r²SCAN gives the (331) surface of MgTe [F-43m] (remark: may be polar) a surface energy per unit area of 0.6 J/m².